First-principles data

Q: What does r2SCAN+rVV10 with HSE06 band edges give for P63/mmc AgCoO2(0001) on P63/m Si3N4(10-10)?
A: The valence offset (film less substrate) is 0.67 eV and the conduction offset (film less substrate) is -2.33 eV.

Task: estimate the r2SCAN+rVV10 with HSE06 band edges result for Zn2V2O7(021) deposited on La2Hf2O7(110).
Answer: valence offset (film less substrate) -0.928 eV and conduction offset (film less substrate) -3.38 eV

Q: What does r2SCAN+rVV10 with HSE06 band edges give for I41/a CaMoO4(112) on F-43m BeS(110)?
A: The valence offset (film less substrate) is -2.40 eV and the conduction offset (film less substrate) is -1.66 eV.

Q: What does r2SCAN+rVV10 with HSE06 band edges give for Nb2O5(100) deposited on BAs(110)?
A: The valence offset (film less substrate) is -3.55 eV and the conduction offset (film less substrate) is -1.20 eV.

Task: estimate the r2SCAN+rVV10 with HSE06 band edges result for WSe2(0001) deposited on TiS2(0001).
Answer: valence offset (film less substrate) -0.05 eV and conduction offset (film less substrate) 0.75 eV